V5As3 [P63/mcm] by DFT (r2SCAN) -> formation energy from the elements -0.49 eV per atom
Al8N4P2SbAs [Pm] by MACE-MPA-0 (machine-learned potential) -> formation energy from the elements -0.63 eV per atom
ordered RuI2.5Cl0.5 [Amm2] by r²SCAN+rVV10 -> formation energy from the elements -0.25 eV per atom
VCsBr6 [C2/m] by DFT (r2SCAN) -> formation energy from the elements -1.22 eV per atom